DFT results

Crystal	Symmetry	System	Theory	Remark	Result
FeSi2	Cmce	Fe vacancy, site 8f at 0 0.19 0.19	r2SCAN with HSE06 band edges	-	zero-phonon line (ZPL) for electron capture at q = +1 0.96 eV; Franck–Condon shift for electron capture at charge +1 0.10 eV; PL peak position for radiative electron capture by the +1 charge state 0.86 eV; spectral width of the emission at T = 300 K (e⁻ capture, initial q = +1) 0.17 eV
ScAl$_{3}$C$_{3}$	P6$_{3}$/mmc	Co replacing Sc (Co$_{\mathrm{Sc}}$)	r2SCAN with HSE06 band edges	further charges may be stable	zero-phonon line (ZPL) for electron capture at q = -1 0.41 eV; Franck–Condon shift for electron capture at charge -1 0.40 eV; average vibrational quantum for electron capture by a centre of charge -1 61 meV; classical electron capture barrier ΔE$_{b}$ (initial charge -1) 0.00 eV